Computed values

| crystal | functional | remark | n-type barrier height [eV] | p-type barrier height [eV] |
|---|---|---|---|---|
| V₅Si₃/InAlAs₂(001) | r2SCAN with HSE06 band edges | this method failed its lab check | 0.40 | 0.96 |